Computed values

At the PET-OMAD-S (machine-learned potential) level, CdZnSe2 (P3m1) shows a volume of the unit cell (8 atoms) of 201.5 Å³.
At the DFT (PBEsol) level, AlV2Ti (I4/mmm, no. 139) shows a unit-cell volume of 228.8 Å³, a number of formula units Z of 4 and a volume per atom of 14.30 Å³.